{"compound": "cadmium aluminate", "space_group": "Pnma", "method": "r2SCAN", "conventional cell volume (Z = 4) [Å³]": 262.6}
{"compound": "GeV4Se4S4", "space_group": "F-43m", "method": "r2SCAN", "unit cell volume (52 atoms) [Å³]": 1046}